Calculated properties

Crystal & Symmetry & Case & experimental value & Functional & Result \\
\hline
TlMnAs$_3$S$_6$ & P31c & (11-20) surface, outermost layer S, subsurface As (out of AsS) and S, from the bulk band edges & - & DFT-r2SCAN & surface electron affinity (EA) 4.43 eV \\
Na$_6$(PO$_4$)$_2$·H$_2$O & C2/c & (001) surface, outermost layer O, subsurface Na, from the bulk band edges & - & DFT-HSE06 & surface electron affinity (EA) 0.05 eV \\
Ag$_2$PdIrF$_8$ & P-1 & (010) surface, outermost layer Ag, subsurface F, from the bulk band edges & - & DFT-r2SCAN & surface electron affinity (EA) 6.09 eV \\
dipotassium tritelluride & Pnma & (210) surface, outermost layer KTe, subsurface Te, from the bulk band edges & - & r2SCAN+rVV10 & surface electron affinity (EA) 3.19 eV \\
Li$_4$UO$_5$ & I4/m & (001) surface, outermost layer Li$_4$UO$_5$, subsurface Li$_4$UO$_5$, from the bulk band edges & - & DFT-r2SCAN & surface electron affinity (EA) 2.66 eV \\
hexalithium uranate & R-3m & (10-11) surface, 10.3 Å film & - & r2SCAN+SOC & surface electron affinity (EA) 2.56 eV \\
Cd$_4$TeSe$_3$ & Pmm2 & (010) surface, outermost layer CdSe, subsurface CdTe, from the bulk band edges & - & DFT-HSE06 & surface electron affinity (EA) 4.56 eV \\
ScBiO$_3$ & Pnma & (100) surface, 5.8 Å film & - & DFT-HSE06 & surface electron affinity (EA) 2.51 eV \\
ilmenite-type manganese metagermanate & - & (10-11) surface, outermost layer O, subsurface Ge, from the bulk band edges & - & DFT-HSE06 & surface electron affinity (EA) 4.08 eV \\
CsLaTe$_2$ & R3m & (11-20) surface, 7.0 Å film & - & DFT-PBEsol & surface electron affinity (EA) 2.69 eV \\
SnTaO$_3$ & C2 & (100) surface, 5.2 Å film & - & r2SCAN+D3(BJ)-ATM & surface electron affinity (EA) 4.31 eV \\
Li4OBr2 & I4/mmm & (100) surface, 5.8 Å film & - & DFT-PBEsol & surface electron affinity (EA) 1.95 eV \\
dicalcium magnesium disilicate & P2$_1$/c & (100) surface, outermost layer half a plane of O, subsurface Ca, from the bulk band edges & - & DFT-r2SCAN & surface electron affinity (EA) 1.02 eV \\
Li$_2$TeS$_3$ & P2$_1$/c & (001) surface, 11.5 Å film & - & rMS-RPBEl & surface electron affinity (EA) 4.23 eV \\
titanium(IV) oxide(B) & C2/m & (001) surface, outermost layer O, subsurface O and Ti$_2$O, from the bulk band edges & TiO2 (rutile, P42/mnm): surface electron affinity 4 eV (single crystal, vacuum-reduced n-type, derived using Au work function 4.9 eV, Au Schottky barrier height) & DFT-HSE06 & surface electron affinity (EA) 3.82 eV \\
WO(PO$_4$) & Pna2$_1$ & (100) surface, outermost layer O, subsurface P, from the bulk band edges & - & DFT-HSE06 & surface electron affinity (EA) 7.17 eV \\
KSrRhH$_6$ & F-43m & (110) surface, 8.1 Å film & - & rev-vdW-DF2 & surface electron affinity (EA) 2.25 eV \\
RuTlF$_6$ & R-3m & (11-20) surface, 3.9 Å film & - & DFT-r2SCAN & surface electron affinity (EA) 6.32 eV \\
Sb$_2$SSe$_2$ & - & 2D sheet, two layers, parallel, Se over S & - & r2SCAN+D4 & electron affinity (EA) 4.84 eV \\
YCuSTe & P2$_1$/c & (010) surface, 7.4 Å film & - & HISS+SOC & surface electron affinity (EA) 3.98 eV \\
Mn$_2$GeS$_4$ & Pnma & (010) surface, outermost layer half a plane of Mn, subsurface S, from the bulk band edges & - & DFT-HSE06 & surface electron affinity (EA) 3.47 eV \\
AgCoPtO$_4$ & Imma & (001) surface, outermost layer half a plane of Ag, subsurface 2 O, from the bulk band edges & - & DFT-HSE06 & surface electron affinity (EA) 4.07 eV \\
CdAlSbS & R3m & (11-20) surface, 8.5 Å film & - & DFT-r2SCAN & surface electron affinity (EA) 3.75 eV \\
NaAuC$_2$ & P4/mmm & (110) surface, 5.3 Å film & - & DFT-PBEsol & surface electron affinity (EA) 3.60 eV \\